First-principles data

At the r²SCAN+rVV10 level, Bi2TeSCl2 [P3m1] shows an electron density-of-states effective mass of 1.0 m₀, an effective density of states in the conduction band at room temperature of 2.6e+19 per cm³, an energy offset of the second conduction band from the first of 1.06 eV, a hole mass of 2.5 m₀, a valence-band density-of-states effective mass of 5.5 m₀ and an effective valence band density of states (300 K) of 3.2e+20 per cm³.
At the r²SCAN+rVV10 level, Na₂SiO₂(OH)₂·4H₂O [P1̄] shows an electron density-of-states effective mass of 0.52 m₀, an effective density of states in the conduction band at room temperature of 9.4e+18 per cm³, an energy offset of the second conduction band from the first of 2.30 eV, a hole mass of 27 m₀, a valence-band density-of-states effective mass of 19 m₀ and an effective valence band density of states (300 K) of 2e+21 per cm³.
At the r²SCAN+rVV10 level, Tl₂PbPo₂ [R3̄m] shows an electron density-of-states effective mass of 0.58 m₀, an effective density of states in the conduction band at room temperature of 1.1e+19 per cm³, an energy offset of the second conduction band from the first of 0.48 eV, a hole mass of 0.15 m₀, a valence-band density-of-states effective mass of 0.20 m₀ and an effective valence band density of states (300 K) of 2.2e+18 per cm³.
At the r²SCAN+rVV10 level, C₁₀H₇F₃O₃ [P1̄] shows an electron density-of-states effective mass of 5.9 m₀, an effective density of states in the conduction band at room temperature of 3.6e+20 per cm³, an energy offset of the second conduction band from the first of 0.18 eV, a hole mass of 9.2 m₀, a valence-band density-of-states effective mass of 12 m₀ and an effective valence band density of states (300 K) of 1e+21 per cm³.